Computed values

Formula & Space group & Functional & Result \\
\hline
Mo2Ni3Si & P63/mmc & r2SCAN & Ni NQCC (absolute value) 5.41 MHz; Ni NQR frequency ν$_{NQR}$ (highest line) 2.87 MHz; principal component of the electric field gradient at the silicon site -1.65 ×10²¹ V/m²; asymmetry parameter of the electric field gradient at Si 0.00 \\
CrGeOS & R3m & r2SCAN+rVV10 & Ge NQCC (absolute value) 15.3 MHz; Ge NQR frequency ν$_{NQR}$ (highest line) 2.50 MHz; principal component of the electric field gradient at the oxygen site 4.59 ×10²¹ V/m²; asymmetry parameter of the electric field gradient at O 0.15; O NQCC (absolute value) 2.84 MHz; O NQR frequency ν$_{NQR}$ (highest line) 0.849 MHz \\
Na$_{2}$Ni$_{3}$P$_{2}$O$_{10}$H$_{2}$ & C2/m & r2SCAN+U & H NQCC (absolute value) 0.246 MHz; H NQR frequency ν$_{NQR}$ (highest line) 0.186 MHz; principal component of the electric field gradient at the phosphorus site -1.62 ×10²¹ V/m²; asymmetry parameter of the electric field gradient at P 0.03 \\
C$_{16}$H$_{10}$I$_{2}$O$_{2}$ & C2/c & r2SCAN+rVV10 & I NQCC (absolute value) 1934 MHz; I NQR frequency ν$_{NQR}$ (highest line) 579 MHz \\
TaBaTeO$_{6}$ & P$\bar{3}$1c & r2SCAN & Ta NQCC (absolute value) 119 MHz; Ta NQR frequency ν$_{NQR}$ (highest line) 25.5 MHz; principal component of the electric field gradient at the tellurium site 0.38 ×10²¹ V/m²; asymmetry parameter of the electric field gradient at Te 0.00; principal component of the electric field gradient at the oxygen site 7.64 ×10²¹ V/m²; asymmetry parameter of the electric field gradient at O 0.17 \\
CuPdTi$_{2}$ & I4/mmm & r2SCAN & Pd NQCC (absolute value) 88.9 MHz; Pd NQR frequency ν$_{NQR}$ (highest line) 26.7 MHz; principal component of the electric field gradient at the copper site -1.94 ×10²¹ V/m²; asymmetry parameter of the electric field gradient at Cu 0.00; Cu NQCC (absolute value) 10.3 MHz; Cu NQR frequency ν$_{NQR}$ (highest line) 5.17 MHz \\
InHg$_{2}$Cl & Cmcm & r2SCAN+rVV10 & Cl NQCC (absolute value) 1.36 MHz; Cl NQR frequency ν$_{NQR}$ (highest line) 0.776 MHz \\
KAsH$_{2}$ & Pmmn & r2SCAN & As NQCC (absolute value) 240 MHz; As NQR frequency ν$_{NQR}$ (highest line) 128 MHz; principal component of the electric field gradient at the hydrogen site 1.44 ×10²¹ V/m²; asymmetry parameter of the electric field gradient at H 0.19; H NQCC (absolute value) 0.099 MHz; H NQR frequency ν$_{NQR}$ (highest line) 0.079 MHz \\
Ga$_{3}$RuNi$_{2}$ & P4/mmm & r2SCAN & Ru NQCC (absolute value) 30.5 MHz; Ru NQR frequency ν$_{NQR}$ (highest line) 9.14 MHz \\
U$_{2}$NaCsO$_{7}$ & P4/mmm & r2SCAN & Na NQCC (absolute value) 0.444 MHz; Na NQR frequency ν$_{NQR}$ (highest line) 0.222 MHz; principal component of the electric field gradient at the uranium site 30.1 ×10²¹ V/m²; asymmetry parameter of the electric field gradient at U 0.00 \\
CaBaGe & P4/nmm & r2SCAN & Ca NQCC (absolute value) 0.859 MHz; Ca NQR frequency ν$_{NQR}$ (highest line) 0.184 MHz; principal component of the electric field gradient at the germanium site 1.03 ×10²¹ V/m²; asymmetry parameter of the electric field gradient at Ge 0.00; Ge NQCC (absolute value) 4.89 MHz; Ge NQR frequency ν$_{NQR}$ (highest line) 0.814 MHz \\
KCdICl2 & Cmcm & r2SCAN+rVV10 & Cl NQCC (absolute value) 24.5 MHz; Cl NQR frequency ν$_{NQR}$ (highest line) 12.2 MHz \\
CaPdAu2Ga4 & R-3m & r2SCAN & Pd NQCC (absolute value) 26.7 MHz; Pd NQR frequency ν$_{NQR}$ (highest line) 8.02 MHz \\
VTiCP & P$\bar{6}$m2 & r2SCAN & V NQCC (absolute value) 1.76 MHz; V NQR frequency ν$_{NQR}$ (highest line) 0.377 MHz; principal component of the electric field gradient at the carbon site 0.20 ×10²¹ V/m²; asymmetry parameter of the electric field gradient at C 0.00 \\
Fe3SnGe2 & P6/mmm & r2SCAN & Ge NQCC (absolute value) 71.9 MHz; Ge NQR frequency ν$_{NQR}$ (highest line) 12.0 MHz \\
InMgSr & P4/nmm & r2SCAN & Mg NQCC (absolute value) 0.294 MHz; Mg NQR frequency ν$_{NQR}$ (highest line) 0.088 MHz; principal component of the electric field gradient at the indium site 1.22 ×10²¹ V/m²; asymmetry parameter of the electric field gradient at In 0.00; In NQCC (absolute value) 22.7 MHz; In NQR frequency ν$_{NQR}$ (highest line) 3.79 MHz \\